K4CdAs2 (R-3m)
functional: GGA-PBEsol
volume of the conventional unit cell (hexagonal axes): 786.3 Å³
number of formula units Z: 3
volume per atom: 37.44 Å³

BaNiS2 (Cmcm)
functional: r²SCAN
cell volume V (Z = 4): 383.7 Å³

Sn2SiGeO8 (Immm)
functional: r²SCAN
conventional cell volume: 247.1 Å³
number of formula units Z: 2

Te2SiO6 (P21/c)
functional: LDA
volume of the unit cell: 234.0 Å³
number of formula units Z: 2

PbLaO2Cl (P21/m)
functional: r²SCAN
unit cell volume: 228.8 Å³
number of formula units Z: 2
volume per atom: 22.88 Å³

Sr2Cr2SiO7 (P21)
functional: PBE+U
unit-cell volume (24 atoms): 330.5 Å³

Ti3MoRh (Cmcm)
functional: GGA-PBEsol
volume of the conventional unit cell (20 atoms): 300.1 Å³
volume per atom: 15.01 Å³

CaRuFeGe2 (I-4m2)
functional: MS-B86bl
unit cell volume: 174.9 Å³
number of atoms in the cell: 10

PbB2C2 (I4/mcm)
functional: SevenNet-0 (machine-learned potential)
volume of the unit cell: 253.8 Å³
number of formula units Z: 4

HfMoP (P-62m)
functional: revTPSS
volume of the unit cell (9 atoms): 138.4 Å³

Sr2NiOsO6 (I4/m)
functional: r2SCAN+U
volume of the unit cell: 243.0 Å³
number of atoms in the cell: 20

Pt2CrO7 (P21)
functional: r2SCAN+rVV10
unit cell volume (20 atoms): 264.8 Å³